1. orthorhombic Ag2GeS2Te (No. 44): r²SCAN+rVV10 cell volume V 297.8 Å³, number of atoms in the cell 12
2. tetragonal BLa32Te23 (No. 82): r²SCAN+rVV10 unit-cell volume 3500 Å³, number of formula units Z 2